Calculated properties

Compound  Symmetry  Functional  Result
AsAu3BaGe4Sr  #25  DFT-PBEsol  conventional cell volume (Z = 1) 218.1 Å³
Cu4SSe7Si2Zn2  #6  DFT (r2SCAN)  unit-cell volume 331.4 Å³; number of formula units Z 1
Ge2TaZr2  #127  PET-OMat-S (machine-learned potential)  conventional cell volume (10 atoms) 185.5 Å³
Hf2Sc9Zr  #71  DFT (r2SCAN)  unit cell volume (24 atoms) 574.3 Å³
InPdSn4  #123  r2SCAN+SOC  volume of the unit cell (Z = 1) 158.0 Å³
Hg2S3Zn  #36  HSEsol  cell volume V (24 atoms) 550.1 Å³
Ca2HgNSb  #123  DFT (r2SCAN)  unit cell volume 109.2 Å³; number of formula units Z 1
Zr2Rh5As  Pbam  DFT (r2SCAN)  unit cell volume (Z = 2) 245.0 Å³
CdInRh  #74  DFT-PBEsol  volume of the conventional unit cell (12 atoms) 246.1 Å³; volume per atom 20.51 Å³
CdMg4Se5  #119  PET-MAD-S 1.6 (machine-learned potential)  volume of the conventional unit cell 536.7 Å³; number of formula units Z 2
InAlN2  Pmc21  CHGNet 0.3.0 (machine-learned potential)  unit cell volume (8 atoms) 104.8 Å³
Au3Cu5In  #44  DFT-PBEsol  volume of the conventional unit cell 258.4 Å³; number of formula units Z 2; volume per atom 14.36 Å³
Fe9Si5O20  C2  r2SCAN+U  volume of the unit cell 1371 Å³; number of formula units Z 4; volume per atom 10.08 Å³
Rh6ScTi5  #65  DFT (r2SCAN)  unit cell volume 363.6 Å³; number of formula units Z 2
InWO4  P-1  DFT (r2SCAN)  unit cell volume (12 atoms) 143.2 Å³; volume per atom 11.93 Å³
Co7Pd  #187  MACE-MPA-0 (machine-learned potential)  conventional cell volume (Z = 1) 92.35 Å³